| Compound | Symmetry | Case | Functional | Harmonic C_v(298 K) from PBEsol [J/(mol K)] |
|---|---|---|---|---|
| CaThTcH6 | #216 | - | PBEsol, harmonic, at constant volume | 115.2 |
| half-Heusler LiMgSb | #216 | - | PBEsol, harmonic, at constant volume | 68.7 |
| Gd2Cu5Ga12 | I4/mmm | - | PBEsol, harmonic, at constant volume | 452 |
| LiMnCrO4 | #74 | - | PBEsol, harmonic, at constant volume | 123.9 |
| KAuS2 | #127 | element: K | PBEsol, harmonic, at constant volume | 92.4 |
| silver bismuth selenide (AgBiSe2) | #164 | - | PBEsol, harmonic, at constant volume | 98.0 |
| Li3Be4Si4 | I4/mmm | element: Li | PBEsol, harmonic, at constant volume | 221 |
| LiAuTe | #216 | element: Te | PBEsol, harmonic, at constant volume | 71.1 |